Calculated properties

formula	space group	method	result
Sr3SSe2	P-3m1, No. 164	PET-MAD-S 1.6 (machine-learned potential)	unit cell volume 178.3 Å³; number of atoms in the cell 6
C24H15F6O8NS8	P-1, No. 2	r2SCAN+D3(BJ)	unit cell volume 644.4 Å³; number of atoms in the cell 62
Nb3ZnMgIn	I4/mmm, No. 139	DFT (PBEsol)	unit cell volume (Z = 4) 418.9 Å³
NaAuSe	P4/nmm, No. 129	DFT (PBEsol)	unit cell volume (6 atoms) 125.5 Å³
Ba4Ga4SnSe12	P-421c	r2SCAN+D3	unit cell volume (Z = 2) 1213 Å³; volume per atom 28.87 Å³
W6IrAl	Pm-3, No. 200	DFT-LDA	unit cell volume (Z = 1) 120.6 Å³; volume per atom 15.07 Å³
Y3Ag2	P4/mmm, No. 123	r2SCAN meta-GGA	unit cell volume (Z = 2) 259.2 Å³
C7H5F2NO	P2_1, No. 4	r2SCAN+D3(BJ)	unit cell volume (Z = 2) 312.7 Å³
KCuS	Pnma, No. 62	r2SCAN+rVV10	unit cell volume (Z = 4) 341.4 Å³
Ta6W	R-3, No. 148	r2SCAN meta-GGA	unit cell volume (hexagonal axes, 21 atoms) 371.3 Å³
Ta8Hg	I4/mmm	HSE03	unit cell volume (18 atoms) 329.2 Å³
SrPtH4	Immm	HSE06 hybrid DFT	unit cell volume 149.1 Å³; number of atoms in the cell 12; volume per atom 12.43 Å³
MgPd5In4	P4/mmm, No. 123	r2SCAN meta-GGA	unit cell volume 171.3 Å³; number of formula units Z 1
In3P2Bi	I-4m2, No. 119	r2SCAN meta-GGA	unit cell volume 354.2 Å³; number of formula units Z 2; volume per atom 29.52 Å³
Ga4TiO8	C2/m, No. 12	r2SCAN meta-GGA	unit cell volume 290.2 Å³; number of atoms in the cell 26
Nb3Te2	I4/mmm	r2SCAN+rVV10	unit cell volume 226.3 Å³; number of formula units Z 2; volume per atom 22.63 Å³